DFT results

At the r2SCAN+rVV10 level, the potassium sodium protactinium telluride K3NaPa2Te6 [C2/m, No. 12] shows a principal EFG component V_zz at the Na site of 0.148 ×10²¹ V/m², an asymmetry parameter of the electric field gradient at Na of 0.31, an absolute value of the nuclear quadrupole coupling constant of sodium of 0.373 MHz and a maximum sodium nuclear quadrupole resonance (NQR) frequency of 0.190 MHz.
At the r2SCAN level, the strontium titanium oxide Sr3Ti3O8 [Cmmm, No. 65] shows a shear elastic modulus of 98 GPa and a Young's modulus of elasticity of 247 GPa.
According to r2SCAN with HSE06 band edges, a S interstitial in NaBS2 [R-3c, No. 167] (growth conditions most conducive to defect formation) has a ΔE_f(q = +2) with the Fermi energy at the VBM of -0.04 eV, a ΔE_f(q = +1) with the Fermi energy at the VBM of 0.30 eV, a ΔE_f(q = 0) with the Fermi energy at the VBM of 0.84 eV and a ΔE_f(q = -2) with the Fermi energy at the VBM of 4.80 eV.
According to r2SCAN, the calcium scandium tantalum nitride Ca3ScTa3N8 [R-3m, No. 166] has a r2SCAN-calculated gap in the absence of spin-orbit effects of 0.12 eV.
At the r2SCAN level, cubic Laves phase PuAl2 shows a principal EFG component V_zz at the Pu site of 0.00 ×10²¹ V/m², a principal EFG component V_zz at the Al site of 0.99 ×10²¹ V/m², an asymmetry parameter of the electric field gradient at Al of 0.00, an absolute value of the nuclear quadrupole coupling constant of aluminum of 3.49 MHz and a maximum aluminum nuclear quadrupole resonance (NQR) frequency of 1.05 MHz.
According to r2SCAN, Y2SiB3 [Fmmm, No. 69] has a shear elastic modulus of 135 GPa, a Young's modulus of elasticity of 310 GPa, a Poisson's ratio ν of 0.15, a volumetric mass density of 4.82 g/cm^3, a bulk modulus of elasticity of 145 GPa and an elastic anisotropy index Aᵁ of 0.12.
According to HSE06, the manganese sulfide Mn2S3 [R-3c, No. 167] has a magnetization M of 0.00 μB per atom.
According to r2SCAN, CdZnTeBr2 [Imm2, No. 44] has a formation enthalpy of -0.80 eV atom⁻¹.
According to r2SCAN, interstitial H in Sc3Ti13C14 [Pm-3m] has an E_bind (single H interstitial) of 1.41 eV, a partial atomic volume of a single added H atom of -0.2 Å^3 and a difference in total cell magnetic moment (with minus without one interstitial H atom) of 0.00 μ_B.
At the HSE06 level, intermetallic CrIr7 [Fm-3m, No. 225] (biaxially strained by +3% in the (111) plane, cell otherwise fixed) shows a near-Fermi-level density of states (DOS, window half-width ≈ 0.2 eV) of 0.727 states/eV per atom, an electron spin polarization in an energy window around E_F of 3.80 %, a highest spin magnetic moment among all atomic sites of 3.256 μ_B, an energy difference ΔE with respect to the unstrained lattice of 61.78 meV/atom and a mean in-plane stress σ_∥ (positive = tensile) of 21.68 GPa.
According to r2SCAN+D3(BJ), the barium scandium hafnium oxide BaSc2HfO6 [R3, No. 146] has a static dielectric constant of 17.1.
At the r2SCAN level, a dilute O solute on N's site in CaGaN [P4/nmm] shows a ΔH_soln (at solute saturation) of 0.45 eV and a solute misfit volume of -3.1 Å³ per solute atom.
According to r2SCAN+rVV10, β-K2SO4 (001) on cubic Si (110) has a W_sep of 0.430 J m-2, a shortest nearest-neighbor distance across the interface of 1.81 angstrom and an interface dipole Δ of -3.29 eV.
At the r2SCAN level, Fr3AmF8 [I4/mmm] shows a formation enthalpy of -3.06 eV atom⁻¹.
At the PBEsol level, the calcium lanthanum palladium arsenide CaLaPd2As2 [P-3m1, No. 164] ((0001) biaxial strain, ε = -2.25%) shows a near-Fermi-level density of states (DOS, window half-width ≈ 0.2 eV) of 0.241 states/eV per atom, an energy difference ΔE with respect to the unstrained lattice of 17.97 meV/atom and a mean in-plane stress σ_∥ (positive = tensile) of -6.255 GPa.
According to r2SCAN, intermetallic TaMnRuGa [F-43m, No. 216] has a wavelength of the dip in R(λ) of 440 nm and a minimum reflectance of the dip of 43 %.
At the r2SCAN+U level, the strontium chromium tin oxide Sr2CrSnO6 [P4/mmm, No. 123] shows a Pugh's ratio B/G of 3.63, a longitudinal wave velocity of 6.34 km s⁻¹, a sound velocity v_T (shear mode) of 2.85 km s⁻¹, a mean sound speed of 3.21 km s⁻¹, a Debye temperature of 414 K and a glass limit of κ_lat of 1.3 W m-1 K-1.
According to r2SCAN, LaMgAl [P63mc] has a CIELAB lightness L* of 81, a CIELAB a* of -7, a yellowness (b*) of 0.00 and a chroma (C*_ab) of 7.
At the r2SCAN level, the silver indium gallium oxide Ag2InGaO4 [P-3m1, No. 164] shows an rms displacement of Ag along c at 298 K of 0.073 angstrom, a 298 K rms displacement ⟨u_⊥c²⟩^(1/2) of silver atoms of 0.117 angstrom, an rms displacement of In along c at 298 K of 0.088 angstrom, a 298 K rms displacement ⟨u_⊥c²⟩^(1/2) of indium atoms of 0.065 angstrom, an rms displacement of Ga along c at 298 K of 0.080 angstrom and a 298 K rms displacement ⟨u_⊥c²⟩^(1/2) of gallium atoms of 0.072 angstrom.
At the G0W0 from r2SCAN, with spin-orbit coupling where it matters, averaged at 300 K, over all directions level, Sr3Ga3SbSi2O14 [P321, No. 150] shows a direction-averaged hole mass from G0W0 of 8.43 m₀.
At the r2SCAN+rVV10 level, K2SnI4 [Cmmm] shows an electron effective mass m* of 0.67 m₀.
According to r2SCAN+rVV10 shifted to the HSE06 gap, C15H9BrN2O3S [P-1, No. 2] has a direct absorption onset at α = 1 μm⁻¹ of 3.14 eV, a calculated absorption threshold measured from the band-gap energy of 0.21 eV, a direct absorption onset at α = 10 μm⁻¹ of 3.40 eV, a linear absorption coefficient (direct transitions, 589 nm) of 0.00 per μm and a limiting efficiency of a 0.5-micrometre-thick solar cell based on the direct absorption spectrum of 3.4 %.
At the r2SCAN level, Pd12PtSb3 [P4/mmm] shows an unscreened Drude ħω_p of 2.44 eV, a smallest principal value of unscreened ħω_p of 2.14 eV, a −ε_1/ε_2 at 633 nm of 0.17, a total solar absorptance of an opaque surface of 33 %, a visible transmittance T_vis at a film thickness of 10 nm of 17 % and a width of the hyperbolic frequency range of 0.00 eV.
According to PET-MAD-S 1.6 (machine-learned potential), Ba4LiCu2AgAs4 [Cm] has a bulk modulus K of 37 GPa.